Formula  Symmetry  Case  Theory  Result
Ag2WS4  P-42m  -  r²SCAN+rVV10  rms displacement along one axis at 0 K (Ag) 0.054 Å; rms displacement along one axis at 0 K (W) 0.034 Å; rms displacement along one axis at 0 K (S) 0.056 Å
Ca5Ag2  C2/c  -  DFT (r2SCAN)  plasma frequency 3.17 eV; rms Fermi velocity 3.98 ×10⁵ m/s; resistivity times mean free path 20.8 ×10⁻¹⁶ Ω m²; lowest plasma frequency 3.05 eV; highest plasma frequency 3.31 eV; resistivity times mean free path along best axis 19.3 ×10⁻¹⁶ Ω m²
Nb2FePdSn2  I-42d  -  HSE06+SOC  undoped conductivity over relaxation time (600 K) 0.0042 ×10¹⁸ per Ω m s; undoped conductivity over relaxation time (900 K) 0.10 ×10¹⁸ per Ω m s
SrCeS3  Pnma  -  DFT (r2SCAN)  volume 24.7 Å³ per atom
Mn2TlAs2  I4/mmm  -  DFT (r2SCAN)  magnetisation μ0M in r2SCAN 0.00 T
Na2RhTeO6  R3  -  r²SCAN shifted to the HSE06 gap  refractive index at 589 nm (across c) 2.80; refractive index at 589 nm (along c) 2.12
CsMgSb  P4/nmm  -  r²SCAN+rVV10  rms displacement along one axis at 0 K (Cs) 0.049 Å; rms displacement along one axis at 0 K (Mg) 0.062 Å; rms displacement along one axis at 0 K (Sb) 0.042 Å
Ba2LaSbO6  C2/m  -  DFT (r2SCAN)  quadrupole coupling size (La) 13.6 MHz; highest NQR line (La) 2.74 MHz; field gradient Vzz (Sb) -0.28 ×10²¹ V/m²; field gradient's asymmetry (Sb) 0.73; quadrupole coupling size (Sb) 3.62 MHz; highest NQR line (Sb) 1.00 MHz
purple gold (AuAl2)  -  -  DFT (r2SCAN)  unscreened plasma energy of free electrons 7.72 eV; lowest plasmon 2.23 eV; width of clear window above plasmon 0.00 eV; plasmonic quality −ε1/ε2 at 633 nm 2.7; sunlight absorbed by an opaque piece 29 %; daylight through a 10 nm film 73 %
LaRhGa5  P4/mmm  -  DFT-PBEsol  phonon-limited resistivity at 300 K 18.7 μΩ cm
TaAs2  C2/m  +1.5% shear strain between [010] and [001]  DFT (r2SCAN)  calculated band gap 0.00 eV
CoCu8  P-3m1  double counting: fixed, bands: pbesol, kelvin: 600  PBEsol+DMFT at 600 K with a fixed double counting  magnetic ions' share of the states at the poorer edge of the gap by DMFT, taken as 0 if there is no gap or a wide band sets it 0.00 %